Formula & Symmetry & System & Functional & Remark & Result & lab value \\
\hline
Al$_3$Ni$_2$CoRu$_2$ & R3m, rhombohedral & - & MS0 & - & density of states within about 0.4 eV of the Fermi level 0.648 states/eV per atom; spin polarisation near the Fermi level -49.19 %; largest spin moment on one atom 2.009 μB & - \\
ZnAg$_2$SiS$_4$ & Pc, monoclinic & - & r2SCAN+rVV10 & - & lattice thermal conductivity along a at 300 K by the Boltzmann equation in r2SCAN 0.60 W/(m K); lattice thermal conductivity along b at 300 K by the Boltzmann equation in r2SCAN 0.55 W/(m K); lattice thermal conductivity along c at 300 K by the Boltzmann equation in r2SCAN 0.57 W/(m K); free path beyond which half of the heat is carried at 300 K by the Boltzmann equation in r2SCAN 10.7 nm; mean lattice thermal conductivity with one isotope of each element at 300 K by the Boltzmann equation in r2SCAN 0.58 W/(m K); share of the heat-carrying phonons' scattering that is by four-phonon collisions at 300 K by the Boltzmann equation in r2SCAN 26.5 % & - \\
Sc$_6$YTe$_8$ & Fm-3m, cubic & - & r2SCAN+rVV10 & - & states at Fermi level with spin-orbit coupling 0.54 per eV per atom & - \\
Zn$_3$NiY & P2$_1$/m, monoclinic & (010) face, thickness t = 6.0 Å & HSE06 & doubtful: it includes the strain energy of another functional's geometry & surface energy 1.22 J/m² & - \\
wurtzite lithium bromide & - & - & LDA & - & calculated smallest direct gap 4.812 eV & LiBr (rock salt, Fm-3m): band gap 7.6 eV (mostly low-temperature values) \\
AuCu2GaTe4 & I-42m & - & HSE06 & - & density of states within about 0.4 eV of the Fermi level 0.466 states/eV per atom & - \\
AgY$_3$SiSe$_7$ & P6$_3$, hexagonal & - & r²SCAN & - & formation energy -1.50 eV per atom & - \\
2H-NbLiS$_2$ & - & - & r2SCAN + SOC & The undoped crystal's own electrons and holes change the coefficient by 10 μV/K or more up to 10¹⁸ per cm³ at 900 K, and the second set's often at heavier doping and lower temperature too. Those values hang on the gap, and on giving electrons and holes the same relaxation time. r2SCAN usually makes a gap too narrow. HSE06 gives these bands a gap of 1.14 eV & undoped Seebeck coefficient with scattering by density of states (600 K) 585 μV/K; undoped Seebeck coefficient with scattering by density of states (900 K) 410 μV/K & - \\
Ag$_2$CeRb$_2$S$_4$ & C2/m, monoclinic & - & HSE06 & - & calculated least direct gap 1.66 eV; calculated band gap with spin-orbit coupling 1.30 eV; calculated least direct gap with spin-orbit coupling 1.54 eV & - \\
SnRhAgS$_4$ & Imma, orthorhombic & - & r2SCAN shifted to the HSE06 gap & - & refractive index at long wavelengths 3.05; electronic permittivity 9.32; refractive index at 589 nm 3.77; birefringence at long wavelengths 0.050; birefringence at 589 nm 0.200; onset of direct absorption at 1 per μm 2.03 eV & - \\
TaHfTiGe$_6$ & P2, monoclinic & under 1.5 GPa & PBEsol & - & calculated band gap 0.00 eV & - \\
AlIrRhY$_2$ & Imm2, orthorhombic & - & r²SCAN & - & mean Bader basin volume (Y) 15.4 Å³; mean Bader basin volume (Rh) 27.6 Å³; mean Bader basin volume (Ir) 31.4 Å³; mean Bader basin volume (Al) 10.7 Å³ & - \\
Er3CuSiS7 & P63 & - & r2SCAN shifted to the HSE06 gap & 4f levels left out & onset of direct absorption at 1 per μm 3.32 eV; calculated onset above band gap 0.48 eV; onset of direct absorption at 10 per μm 3.86 eV; direct absorption at 589 nm 0.00 per μm; efficiency of an ideal solar cell 0.5 μm thick by direct absorption 2.0 % & - \\
Ir$_3$NiSc$_2$ & R-3m, rhombohedral & - & r²SCAN & - & field gradient Vzz (Sc) -0.70 ×10²¹ V/m²; field gradient's asymmetry (Sc) 0.00; quadrupole coupling size (Sc) 3.74 MHz; highest NQR line (Sc) 0.802 MHz; field gradient Vzz (Ni) -0.96 ×10²¹ V/m²; field gradient's asymmetry (Ni) 0.00 & - \\
C4H10N12O8 & C2/c & at 3 GPa & PBEsol+D3(BJ) & doubtful: the k-points may have missed a band edge, or a crossing of bands & hole mass (harmonic mean over directions) 2.132 m_e & - \\
Mo$_3$Nb$_2$Hf & Amm2, orthorhombic & - & PBEsol & - & lowest optical phonon at the zone centre (negative if imaginary) 123.9 cm⁻¹; electron-phonon coupling constant λ 0.535; electrons' mean free path at 300 K 6.349 nm & - \\